Calculated properties

InCdCrBr$_6$ (P312, trigonal)
functional: SevenNet-l3i5 (machine-learned potential)
C$_{44}$: 7.31 GPa
isotropic Poisson ratio (VRH): 0.294
polycrystalline longitudinal sound velocity: 2.427 km/s
transverse elastic wave velocity in the polycrystal: 1.310 km/s
elastic-constant Debye temperature T$_D$: 135.8 K

PdIrTeO$_6$ (P-31c, trigonal)
functional: r²SCAN
magnitude of m$_s$(Pd) with SOC: 1.14 μ_B

Al₄Fe₈U (I4/mmm)
functional: r²SCAN
saturation magnetic polarisation J$_s$: 1.02 T
spin polarization of the density of states at the Fermi level: -21 %

gamma-tin difluoride (P4$_1$2$_1$2, tetragonal), conduction-band electrons
functional: r²SCAN + spin-orbit coupling
S (600 K, doping 1e+18 cm⁻³): -661 μV K⁻¹
S (600 K, doping 1e+19 cm⁻³): -464 μV K⁻¹
S (600 K, doping 1e+20 cm⁻³): -273 μV K⁻¹
S (600 K, doping 1e+21 cm⁻³): -120 μV K⁻¹

Sc$_2$CrSbO$_8$ (Cmmm, orthorhombic)
functional: r²SCAN+U
electron DOS mass m$_{de}$: 2.4 m0
CB effective density of states at 300 K: 9e+19 cm^-3
energy separation to the next conduction band of the same spin: 0.41 eV
separation between E$_c$↑ and E$_c$↓: 1.24 eV
hole effective mass: 2.0 m0
m*$_{DOS}$,h: 1.3 m0

ZnIn$_2$Te$_3$S (P1, triclinic), at 300 K
functional: r²SCAN+rVV10
phonon thermal conductivity: 4.2 W/(m·K)
isotopically pure κ$_{ph}$: 4.3 W/(m·K)
lattice contribution to the thermal conductivity with 100 nm grains: 2.3 W/(m·K)
thermal diffusivity of the lattice: 3.3 mm²/s
C$_V$ per unit volume: 1.28 MJ/(m³ K)
C$_v$-weighted anharmonic phonon linewidth as % of frequency: 1.5

PdHfF6 (Fm-3m)
functional: r²SCAN
Hf–F nearest-neighbor distance: 2.00 angstrom
Pd–F nearest-neighbor distance: 2.16 angstrom

Hg2ZnSeTe2 (I-4m2)
functional: PBEsol
atomic volume: 30.4 Å3/atom